Calculated properties

Mg4Pd15Sn in P4/mmm | r2SCAN meta-GGA | worst-axis resistivity scaling figure of merit ρ$_0$ × λ: 16.3 ×10⁻¹⁶ Ω m²
LaFeIrGe$_2$ in I-4m2 | r2SCAN meta-GGA | worst-axis resistivity scaling figure of merit ρ$_0$ × λ: 46.2 ×10⁻¹⁶ Ω m²
Sr$_2$IrSi$_2$ in C2/m | r2SCAN meta-GGA | worst-axis resistivity scaling figure of merit ρ$_0$ × λ: 66.2 ×10⁻¹⁶ Ω m²
Sc$_3$RhCu in Cmcm | r2SCAN meta-GGA | worst-axis resistivity scaling figure of merit ρ$_0$ × λ: 17.9 ×10⁻¹⁶ Ω m²
Zn$_{12}$In in I4/mmm | r2SCAN meta-GGA | worst-axis resistivity scaling figure of merit ρ$_0$ × λ: 9.23 ×10⁻¹⁶ Ω m²
PtAuZn$_4$ in C2/m | r2SCAN meta-GGA | worst-axis resistivity scaling figure of merit ρ$_0$ × λ: 14.4 ×10⁻¹⁶ Ω m²
La$_3$Au$_4$Zn$_7$ in C2/m | r2SCAN meta-GGA | worst-axis resistivity scaling figure of merit ρ$_0$ × λ: 30.5 ×10⁻¹⁶ Ω m²
Sr$_3$Ge$_4$ in Immm | r2SCAN meta-GGA | worst-axis resistivity scaling figure of merit ρ$_0$ × λ: 69.8 ×10⁻¹⁶ Ω m²
Sc$_5$TiAs$_6$ in C2/m | r2SCAN meta-GGA | worst-axis resistivity scaling figure of merit ρ$_0$ × λ: 30.9 ×10⁻¹⁶ Ω m²
La$_2$Pt$_3$Ga$_2$ in Cmcm | r2SCAN meta-GGA | worst-axis resistivity scaling figure of merit ρ$_0$ × λ: 35.8 ×10⁻¹⁶ Ω m²
Nb$_6$Mo$_5$Rh in Immm | r2SCAN meta-GGA | worst-axis resistivity scaling figure of merit ρ$_0$ × λ: 11.5 ×10⁻¹⁶ Ω m²
KPb2 in P63/mmc | r2SCAN meta-GGA | worst-axis resistivity scaling figure of merit ρ$_0$ × λ: 22.5 ×10⁻¹⁶ Ω m²
Y$_2$Ni$_2$Sn$_3$ in Cmcm | r2SCAN meta-GGA | worst-axis resistivity scaling figure of merit ρ$_0$ × λ: 33.6 ×10⁻¹⁶ Ω m²
Ti5Sb3 in Pnma | r2SCAN meta-GGA | worst-axis resistivity scaling figure of merit ρ$_0$ × λ: 58.8 ×10⁻¹⁶ Ω m²
LuAlSi in Cmcm | r2SCAN meta-GGA | worst-axis resistivity scaling figure of merit ρ$_0$ × λ: 30.6 ×10⁻¹⁶ Ω m²
Hf$_2$NiGe in P2$_1$/m | r2SCAN meta-GGA | worst-axis resistivity scaling figure of merit ρ$_0$ × λ: 21.8 ×10⁻¹⁶ Ω m²
Ni$_2$Rh$_7$ in P-31m | r2SCAN meta-GGA | worst-axis resistivity scaling figure of merit ρ$_0$ × λ: 11.5 ×10⁻¹⁶ Ω m²
PdZn$_2$In in P6$_3$/mmc | r2SCAN meta-GGA | worst-axis resistivity scaling figure of merit ρ$_0$ × λ: 17.7 ×10⁻¹⁶ Ω m²
ordered Rh$_2$As$_{0.5}$P$_{0.5}$ in P4/mmm | r2SCAN meta-GGA | worst-axis resistivity scaling figure of merit ρ$_0$ × λ: 11.5 ×10⁻¹⁶ Ω m²
La2PtIn8 in P4/mmm | r2SCAN meta-GGA | worst-axis resistivity scaling figure of merit ρ$_0$ × λ: 33.9 ×10⁻¹⁶ Ω m²
Ti$_4$Ru$_5$Ga in P4/mmm | r2SCAN meta-GGA | worst-axis resistivity scaling figure of merit ρ$_0$ × λ: 35.8 ×10⁻¹⁶ Ω m²
CaNiCu in Cm | r2SCAN meta-GGA | worst-axis resistivity scaling figure of merit ρ$_0$ × λ: 29.6 ×10⁻¹⁶ Ω m²
Sc$_2$Rh$_5$GeB$_2$ in P4/mbm | r2SCAN meta-GGA | worst-axis resistivity scaling figure of merit ρ$_0$ × λ: 93.6 ×10⁻¹⁶ Ω m²
La$_2$Rh$_2$Sn in Immm | r2SCAN meta-GGA | worst-axis resistivity scaling figure of merit ρ$_0$ × λ: 21.4 ×10⁻¹⁶ Ω m²
Zr4AlC2 in Cmcm | r2SCAN meta-GGA | worst-axis resistivity scaling figure of merit ρ$_0$ × λ: 29.4 ×10⁻¹⁶ Ω m²
Zr$_3$Pd$_2$Al in P4/mmm | r2SCAN meta-GGA | worst-axis resistivity scaling figure of merit ρ$_0$ × λ: 11.6 ×10⁻¹⁶ Ω m²
Hf$_4$ZnC$_2$N in R-3m | r2SCAN meta-GGA | worst-axis resistivity scaling figure of merit ρ$_0$ × λ: 39.5 ×10⁻¹⁶ Ω m²
NiCu$_6$Zn$_5$ in Immm | r2SCAN meta-GGA | worst-axis resistivity scaling figure of merit ρ$_0$ × λ: 10.6 ×10⁻¹⁶ Ω m²
Ba3Pt2Au in Cmmm | r2SCAN meta-GGA | worst-axis resistivity scaling figure of merit ρ$_0$ × λ: 31.1 ×10⁻¹⁶ Ω m²
BaSr2BiO6 in P21/c | r2SCAN meta-GGA | worst-axis resistivity scaling figure of merit ρ$_0$ × λ: 184 ×10⁻¹⁶ Ω m² | degree of transport spin polarisation: -99 %
Rh$_3$Zn$_8$ in C2/m | r2SCAN meta-GGA | worst-axis resistivity scaling figure of merit ρ$_0$ × λ: 20.0 ×10⁻¹⁶ Ω m²
Mg6Ir5In in Cmmm | r2SCAN meta-GGA | worst-axis resistivity scaling figure of merit ρ$_0$ × λ: 22.2 ×10⁻¹⁶ Ω m²